Simulation summary

r2SCAN+rVV10 run on Mn1 Ni1 S1 Te1 (space group R3m) finished: conventional cell volume (hexagonal axes) = 245.3 Å³, number of atoms in the cell = 12, volume per atom = 20.44 Å³
SevenNet-0 (machine-learned potential) run on Ge1 Mo2 Si1 Ta2 (space group P4mm) finished: cell volume V = 96.60 Å³, number of formula units Z = 1
r2SCAN+rVV10 run on In5As3Se3 (space group Pmm2) finished: volume of the unit cell (11 atoms) = 319.3 Å³
r2SCAN+rVV10 run on Cu1 Sb3 Zr2 (space group P-4m2) finished: unit cell volume = 131.5 Å³, number of formula units Z = 1, volume per atom = 21.92 Å³
r2SCAN+rVV10 run on Li3 S4 V1 (space group I-42m) finished: cell volume = 323.2 Å³, number of atoms in the cell = 16
HSE03 run on Al2 Cd1 O4 (space group Imma) finished: volume of the unit cell = 294.9 Å³, number of formula units Z = 4
HSE06 run on Ba1 O6 Sr1 W1 Zn1 (space group F-43m) finished: unit-cell volume (Z = 4) = 519.2 Å³, volume per atom = 12.98 Å³
SevenNet-0 (machine-learned potential) run on Ba1 Hf1 O6 Sc2 (space group I-42m) finished: cell volume (20 atoms) = 261.6 Å³
r2SCAN+rVV10 run on Dy1 Ho1 Na2 Te4 (space group P2/m) finished: unit cell volume = 246.5 Å³, number of atoms in the cell = 8
MACE-MPA-0 (machine-learned potential) run on ordered Hf0.625Zr0.375N (space group P2/m) finished: volume of the conventional unit cell = 190.0 Å³, number of atoms in the cell = 16
r2SCAN run on Hf1 N2 Nb1 (space group P4/mmm) finished: cell volume V (Z = 1) = 44.99 Å³
PBEsol+D3(BJ) run on C4 Cl4 S3 (space group P-1) finished: unit cell volume = 411.0 Å³, number of formula units Z = 2, volume per atom = 18.68 Å³
PET-OMAD-S (machine-learned potential) run on Hf1 Si8 Ti3 (space group Amm2) finished: volume of the unit cell = 346.4 Å³, number of formula units Z = 2
SevenNet-l3i5 (machine-learned potential) run on Hg1 O4 S1 (space group Pmn21) finished: cell volume (12 atoms) = 164.3 Å³
PBEsol run on As1 Mn1 Zn1 (space group P4/nmm) finished: unit cell volume (6 atoms) = 98.35 Å³, volume per atom = 16.39 Å³
PET-OMAD-S (machine-learned potential) run on Ti2Pt (space group I4/mmm) finished: volume of the unit cell (6 atoms) = 92.37 Å³
r2SCAN run on Hf4PbGeAs6 (space group I-42m) finished: cell volume V (24 atoms) = 474.3 Å³
HSE06+D3 run on Ga2 S4 Te1 (space group I4/m) finished: unit-cell volume = 306.0 Å³, number of atoms in the cell = 14, volume per atom = 21.86 Å³
r2SCAN+rVV10 run on 1T-ZrTe2 (space group P-3m1) finished: unit cell volume (Z = 1) = 92.73 Å³
r2SCAN+D4 run on I1 O3 (space group P-1) finished: unit cell volume = 216.8 Å³, number of formula units Z = 4
PBE+U run on Cs1 F6 V1 (space group P42/mcm) finished: unit cell volume (16 atoms) = 329.4 Å³
r2SCAN+U run on Cd1 Co1 O4 Pb1 (space group Imma) finished: cell volume V = 378.3 Å³, number of atoms in the cell = 28
PBE run on Al3 As4 B1 (space group P3m1) finished: unit-cell volume (Z = 1) = 169.6 Å³, volume per atom = 21.20 Å³
SevenNet-l3i5 (machine-learned potential) run on Ca3 Nb2 O8 Sr3 (space group Fmmm) finished: unit cell volume = 928.5 Å³, number of formula units Z = 4